Compound  Symmetry  Method  Remark  Result
α-CdSO4  Pmn21  DFT-PBE  -  unit cell volume (12 atoms) 156.4 Å³
Au<sub>2</sub>Cs<sub>12</sub>S<sub>5</sub>  Imm2  DFT-PBE  -  unit cell volume (38 atoms) 1973 Å³
Bi<sub>2</sub>BaO<sub>6</sub>  P-31m  PBEsol+D3(BJ)  -  unit cell volume (Z = 1) 156.7 Å³
AgNiY<sub>2</sub>Mg  Cmmm  BLYP  -  unit cell volume 463.1 Å³; number of formula units Z 4
MnTi<sub>6</sub>Ge  P2<sub>1</sub>/m  DFT-r2SCAN  -  unit cell volume 262.9 Å³; number of formula units Z 2
TaMgO<sub>2</sub>  C2/m  DFT-PBEsol  doubtful: it relaxed to a cell whose proportions differ from the given one's by over 8%  unit cell volume (8 atoms) 79.15 Å³
MgK<sub>4</sub>Cl<sub>6</sub>  R-3c  DFT-r2SCAN  -  unit cell volume (hexagonal axes) 1843 Å³; number of formula units Z 6; volume per atom 27.93 Å³
Sn<sub>3</sub>MgO<sub>4</sub>  I4mm  rev-vdW-DF2  -  unit cell volume 280.5 Å³; number of formula units Z 2
YTeO  Cmce  DFT-HSE06  -  unit cell volume (24 atoms) 494.7 Å³; volume per atom 20.61 Å³
fcc In  -  DFT (LDA)  -  unit cell volume 99.40 Å³; number of atoms in the cell 4
AuK<sub>2</sub>  I4/mmm  DFT-PBE  -  unit cell volume 522.4 Å³; number of formula units Z 4; volume per atom 43.53 Å³
Cd3Hg3S2Te4  Pm  DFT-PBEsol  -  unit cell volume 374.4 Å³; number of atoms in the cell 12